Computed values

| compound | space group | theory | result |
|---|---|---|---|
| Ba2SrNBi | P4/mmm | r²SCAN | cell volume V 161.8 Å³; number of atoms in the cell 5 |
| AgMg3InS5 | C2/m | r²SCAN | cell volume V (Z = 4) 745.6 Å³ |
| ScCuTi2O6 | I-42m | optB88-vdW | cell volume V 213.4 Å³; number of formula units Z 2 |
| Fr2Ag5AuS4 | C2/m | PBEsol | cell volume V (Z = 2) 739.5 Å³; volume per atom 30.81 Å³ |